{"compound": "tetragonal stannous oxide", "method": "r²SCAN+rVV10", "volume of the conventional unit cell (4 atoms) [Å³]": 68.59}
{"compound": "Pt₂PdY₃", "space_group": "Cmmm", "method": "r²SCAN", "volume of the unit cell (Z = 2) [Å³]": 254.2}
{"compound": "AlCuFe₂C", "space_group": "P4/mmm", "method": "r²SCAN", "remark": "doubtful", "unit cell volume (Z = 1) [Å³]": 55.71}
{"compound": "chalcopyrite ZGP", "space_group": "I4̄2d", "method": "r²SCAN", "unit cell volume [Å³]": 317.9, "number of atoms in the cell": 16, "volume per atom [Å³]": 19.87}
{"compound": "InAl3O6", "space_group": "R3", "method": "SevenNet-l3i5 (machine-learned potential)", "unit-cell volume (hexagonal axes) [Å³]": 292.0, "number of formula units Z": 3, "volume per atom [Å³]": 9.735}
{"compound": "Ba12Ru2O15", "space_group": "C2/m", "method": "r²SCAN", "volume of the unit cell [Å³]": 1115, "number of atoms in the cell": 58}
{"compound": "ScCa₂N₃", "space_group": "Immm", "method": "LDA", "volume of the conventional unit cell (Z = 2) [Å³]": 156.1}
{"compound": "ZnHgSeTe", "space_group": "R3m", "method": "GGA-PBE", "unit-cell volume (hexagonal axes, 12 atoms) [Å³]": 359.2}